{"compound": "Ca3Cd7(OH)10Cl10", "space_group": "P2_1/m", "method": "HSE06+D3", "volume of the unit cell [Å³]": 1246, "number of atoms in the cell": 80}
{"compound": "FeCoNi", "space_group": "Imm2", "method": "MACE-MPA-0 (machine-learned potential)", "unit-cell volume (6 atoms) [Å³]": 67.60}